First-principles data

V8Al4C3N in P-3m1, trigonal by r²SCAN → absorptive part of the interband relative permittivity at 3 eV 16, absorptive part of the interband relative permittivity at 5 eV 13
PrRhIn in P-62m by r²SCAN → absorptive part of the interband relative permittivity at 3 eV 13, absorptive part of the interband relative permittivity at 5 eV 5.9